{"compound": "Ta1 Zr2", "space_group": "P6/mmm", "method": "PBEsol", "unit cell volume [Å³]": 60.59, "number of atoms in the cell": 3, "volume per atom [Å³]": 20.20}
{"compound": "GeF4", "space_group": "I4/mmm", "method": "PBE+D3(BJ)", "unit cell volume [Å³]": 126.9, "number of formula units Z": 2, "volume per atom [Å³]": 12.69}
{"compound": "A15 Nb₃Pb", "method": "r2SCAN0", "unit cell volume (8 atoms) [Å³]": 150.8}
{"compound": "Hf8Cr", "space_group": "I4/mmm", "method": "r2SCAN+rVV10", "unit cell volume (Z = 2) [Å³]": 374.3}
{"compound": "Ca2SeTe", "space_group": "P-6m2", "method": "HSE06", "unit cell volume [Å³]": 144.8, "number of formula units Z": 1, "volume per atom [Å³]": 36.20}
{"compound": "Pd1 Si2 Y1", "space_group": "R-3m", "method": "vdW-DF3-opt1", "volume of the unit cell (hexagonal axes, Z = 3) [Å³]": 214.3, "volume per atom [Å³]": 17.86}
{"compound": "η-carbide Mo₄Co₂C", "method": "PBE", "volume of the unit cell (Z = 16) [Å³]": 1431, "volume per atom [Å³]": 12.78}
{"compound": "beta-MgMoO₄", "method": "r²SCAN", "volume of the conventional unit cell [Å³]": 642.2, "number of atoms in the cell": 48}
{"compound": "Zr2Fe8SiGe3", "space_group": "Amm2", "method": "r²SCAN", "remark": "doubtful", "unit-cell volume (28 atoms) [Å³]": 391.8}
{"compound": "Al1 As1 O1 Zn1", "space_group": "Pca2₁", "method": "SevenNet-l3i5 (machine-learned potential)", "volume of the conventional unit cell (Z = 4) [Å³]": 273.2, "volume per atom [Å³]": 17.08}
{"compound": "Ac1 Cl6 Na1 Rb2", "space_group": "P2₁/c", "method": "r2SCAN+rVV10", "volume of the conventional unit cell (Z = 2) [Å³]": 634.6}
{"compound": "cubic BAs", "space_group": "F-43m", "method": "PBEsol", "unit cell volume [Å³]": 109.3, "number of formula units Z": 4, "volume per atom [Å³]": 13.66}